PBE predicts that TiOHCl [Pmm2] (remark: another spin order may be lower) has a total magnetic moment of 1.10 μB/formula unit. r²SCAN gives Fe3GaC [R-3m, No. 166] a magnetic moment of 0.00 μB/formula unit. LDA gives OsHBr2Cl4 [C2/m] (remark: another spin order may be lower) a total spin moment of 3.00 μB/formula unit. r²SCAN gives Ba3Pt2Zn2As4 [C2/m, No. 12] a net magnetic moment of 0.00 μB/formula unit. r²SCAN predicts that CaAg7F12 [Immm, No. 71] has a total magnetic moment of 0.98 μB per formula unit. r2SCAN+U+rVV10 gives Mn4NCl5 [C222] a total spin moment of 0.00 μB per formula unit. r2SCAN+rVV10 gives LaCrTe3 [Pnma, No. 62] a total magnetic moment of 0.00 μB/formula unit. r2SCAN+U gives CaFeAsO5 [P-1, No. 2] a magnetic moment of 0.00 μB/formula unit.